Simulation summary

At the r2SCAN+U level, IrNiCa2O6 (space group P2_1/c, monoclinic) shows an effective mass of electrons of 4.80 m0. At the SCAN+rVV10 level, YFrS2 (space group P6_3/mmc, hexagonal) shows an effective mass of electrons of 0.48 m0. At the r2SCAN meta-GGA level, CdZn3Mg4Se8 (space group C2, monoclinic) shows an effective mass of electrons of 0.18 m0. At the r2SCAN+rVV10 level, RuC3O3Br2 (space group C2/m, monoclinic) shows an effective mass of electrons of 5.10 m0. At the WC level, Pb2Cd2SeTe3 (space group P3m1, trigonal) shows an effective mass of electrons of 0.23 m0. According to r2SCAN+rVV10, UCe2Tl3Se6 (space group C2/m, monoclinic) has an effective mass of electrons of 13.00 m0. At the r2SCAN meta-GGA level, AlB3SbAs3 (space group Cm, monoclinic) shows an effective mass of electrons of 0.34 m0. At the DFT (PBEsol) level, Li2GaBS4 (space group I-4) shows an effective mass of electrons of 0.47 m0. At the HSE06 hybrid DFT level, Ga2CuAgTeS3 (space group Cm, monoclinic) shows an effective mass of electrons of 0.16 m0. According to r2SCAN+rVV10, C8H8CoN4O2S2 (space group P2_1/c, monoclinic) has an effective mass of electrons of 6.40 m0. At the DFT (PBEsol) level, Lu2NSeF (space group C2/m, monoclinic) shows an effective mass of electrons of 0.36 m0. At the r2SCAN+rVV10, without spin-orbit coupling, over all directions level, InScS3 (space group Cmc2_1, orthorhombic) shows an effective mass of electrons of 1.15 m0.